{"formula": "tetragonal Si1 Ti1 Y1", "sg": "P4/nmm", "xc": "r2SCAN", "volume of the unit cell [Å³]": 124.1, "number of formula units Z": 2, "volume per atom [Å³]": 20.69}
{"formula": "hexagonal Ga2 Se1 Te1", "sg": "P63mc", "xc": "PET-MAD-S 1.6+D3(BJ) (machine-learned potential)", "unit cell volume (8 atoms) [Å³]": 218.1}
{"formula": "hexagonal Ca1 Si1 Zn1", "sg": "P63/mmc", "xc": "r2SCAN", "unit cell volume (6 atoms) [Å³]": 126.3, "volume per atom [Å³]": 21.05}
{"formula": "cubic Pt1 Ru3", "sg": "Pm-3m", "xc": "MACE-MPA-0 (machine-learned potential)", "conventional cell volume [Å³]": 56.86, "number of atoms in the cell": 4}
{"formula": "tetragonal Ag5 Au1", "sg": "P4/mmm", "xc": "r2SCAN", "cell volume V (Z = 1) [Å³]": 103.8}
{"formula": "hexagonal Hg1 Ni4 O5", "sg": "P63/mmc", "xc": "r2SCAN+U", "unit cell volume (Z = 2) [Å³]": 209.6}
{"formula": "MgTi3N4", "sg": "R-3m", "xc": "r2SCAN", "unit cell volume (hexagonal axes) [Å³]": 230.6, "number of formula units Z": 3, "volume per atom [Å³]": 9.610}
{"formula": "orthorhombic Br1 Sb1 Se1", "sg": "Cmc21", "xc": "LDA", "cell volume (12 atoms) [Å³]": 337.9}